First-principles data

According to DFT-r2SCAN, the Ti-Rh-In compound Ti₄Rh₅In in P4/mmm, tetragonal has a V_zz(In) of -6.86 ×10²¹ V/m², an electric field gradient asymmetry η at the indium nucleus of 0.00, an absolute value of eQV_zz/h at the indium nucleus of 128 MHz and a highest pure quadrupole resonance frequency of indium of 21.4 MHz. According to DFT-r2SCAN, the Ce-Pt compound CePt₃ in Pm3̄m, cubic has a V_zz(Ce) of 0.00 ×10²¹ V/m². At the DFT-r2SCAN level, the Sc-Ru-Rh compound Sc₄RuRh in P4/mmm, tetragonal shows a V_zz(Ru) of 6.77 ×10²¹ V/m², an electric field gradient asymmetry η at the ruthenium nucleus of 0.00, an absolute value of eQV_zz/h at the ruthenium nucleus of 75.3 MHz, a highest pure quadrupole resonance frequency of ruthenium of 22.6 MHz, a V_zz(Rh) of 1.54 ×10²¹ V/m² and an electric field gradient asymmetry η at the rhodium nucleus of 0.00. According to DFT-r2SCAN, TiRhIr4 in Cmmm has a V_zz(Ti) of 1.69 ×10²¹ V/m², an electric field gradient asymmetry η at the titanium nucleus of 0.61, an absolute value of eQV_zz/h at the titanium nucleus of 10.1 MHz, a highest pure quadrupole resonance frequency of titanium of 2.08 MHz, a V_zz(Rh) of -3.04 ×10²¹ V/m² and an electric field gradient asymmetry η at the rhodium nucleus of 0.44. At the DFT-r2SCAN level, K₃LiPtO₄ (potassium lithium platinum oxide) in C2/c, monoclinic shows a V_zz(Li) of -0.141 ×10²¹ V/m², an electric field gradient asymmetry η at the lithium nucleus of 0.33, an absolute value of eQV_zz/h at the lithium nucleus of 0.136 MHz and a highest pure quadrupole resonance frequency of lithium of 0.069 MHz. At the r2SCAN+rVV10 level, Rb₂KGdCl₆ (rubidium potassium gadolinium chloride) in Fm3̄m, cubic shows a V_zz(Rb) of 0.00 ×10²¹ V/m², a V_zz(K) of 0.00 ×10²¹ V/m², a V_zz(Gd) of 0.00 ×10²¹ V/m², a V_zz(Cl) of 1.21 ×10²¹ V/m², an electric field gradient asymmetry η at the chlorine nucleus of 0.00 and an absolute value of eQV_zz/h at the chlorine nucleus of 2.40 MHz. At the DFT-r2SCAN level, the Y-Cu-In compound Y₁₂Cu₅In in Immm, orthorhombic shows a V_zz(In) of 4.04 ×10²¹ V/m², an electric field gradient asymmetry η at the indium nucleus of 0.78, an absolute value of eQV_zz/h at the indium nucleus of 75.4 MHz and a highest pure quadrupole resonance frequency of indium of 11.9 MHz. According to r2SCAN+rVV10, LiTlInI₃ (lithium thallium indium iodide) in P2₁/m, monoclinic has a V_zz(In) of -3.09 ×10²¹ V/m², an electric field gradient asymmetry η at the indium nucleus of 0.34, an absolute value of eQV_zz/h at the indium nucleus of 57.6 MHz and a highest pure quadrupole resonance frequency of indium of 9.51 MHz. At the DFT-r2SCAN level, LaNiZnN (lanthanum nickel zinc nitride) in P4/nmm, tetragonal shows a V_zz(La) of 3.93 ×10²¹ V/m², an electric field gradient asymmetry η at the lanthanum nucleus of 0.00, an absolute value of eQV_zz/h at the lanthanum nucleus of 19.6 MHz, a highest pure quadrupole resonance frequency of lanthanum of 4.19 MHz, a V_zz(Ni) of -1.27 ×10²¹ V/m² and an electric field gradient asymmetry η at the nickel nucleus of 0.00. According to r2SCAN+U, NaFe(PO₄)F in Pbcn, orthorhombic has a V_zz(Na) of 0.80 ×10²¹ V/m², an electric field gradient asymmetry η at the sodium nucleus of 0.97, an absolute value of eQV_zz/h at the sodium nucleus of 2.00 MHz, a highest pure quadrupole resonance frequency of sodium of 1.15 MHz, a V_zz(Fe) of 2.35 ×10²¹ V/m² and an electric field gradient asymmetry η at the iron nucleus of 0.56. At the r2SCAN+rVV10 level, Ba₃LaY₂Te₆ (barium lanthanum yttrium telluride) in C2/m, monoclinic shows a V_zz(La) of 1.07 ×10²¹ V/m², an electric field gradient asymmetry η at the lanthanum nucleus of 0.48, an absolute value of eQV_zz/h at the lanthanum nucleus of 5.33 MHz, a highest pure quadrupole resonance frequency of lanthanum of 1.11 MHz, a V_zz(Y) of 0.20 ×10²¹ V/m² and an electric field gradient asymmetry η at the yttrium nucleus of 0.21. At the r2SCAN+rVV10 level, BaAgSn2S6 in C2/c shows a V_zz(Ag) of -3.08 ×10²¹ V/m², an electric field gradient asymmetry η at the silver nucleus of 0.32, a V_zz(Ba) of -6.20 ×10²¹ V/m², an electric field gradient asymmetry η at the barium nucleus of 0.49, an absolute value of eQV_zz/h at the barium nucleus of 35.4 MHz and a highest pure quadrupole resonance frequency of barium of 18.4 MHz. At the DFT-r2SCAN level, bismuth zinc titanate (Bi₂ZnTiO₆) in I4mm, tetragonal shows a V_zz(Bi) of -20.3 ×10²¹ V/m², an electric field gradient asymmetry η at the bismuth nucleus of 0.68, an absolute value of eQV_zz/h at the bismuth nucleus of 207 MHz, a highest pure quadrupole resonance frequency of bismuth of 33.2 MHz, a V_zz(Zn) of -5.86 ×10²¹ V/m² and an electric field gradient asymmetry η at the zinc nucleus of 0.00. According to DFT-r2SCAN, the Sc-Mg-Sn compound ScMgSn₄ in I4/mcm, tetragonal has a V_zz(Sc) of -1.88 ×10²¹ V/m², an electric field gradient asymmetry η at the scandium nucleus of 0.00, an absolute value of eQV_zz/h at the scandium nucleus of 10.0 MHz, a highest pure quadrupole resonance frequency of scandium of 2.15 MHz, a V_zz(Mg) of -0.43 ×10²¹ V/m² and an electric field gradient asymmetry η at the magnesium nucleus of 0.00. According to DFT-r2SCAN, EuPd₂As₂ (europium palladium arsenide) in I4/mmm, tetragonal has a V_zz(Eu) of -2.25 ×10²¹ V/m², an electric field gradient asymmetry η at the europium nucleus of 0.10, an absolute value of eQV_zz/h at the europium nucleus of 49.0 MHz, a highest pure quadrupole resonance frequency of europium of 14.7 MHz, a V_zz(As) of 14.0 ×10²¹ V/m² and an electric field gradient asymmetry η at the arsenic nucleus of 0.00. At the r2SCAN+rVV10 level, CH₂O₂·HF in Pnma, orthorhombic shows a V_zz(C) of 4.81 ×10²¹ V/m², an electric field gradient asymmetry η at the carbon nucleus of 0.76, a V_zz(F) of 19.2 ×10²¹ V/m² and an electric field gradient asymmetry η at the fluorine nucleus of 0.01.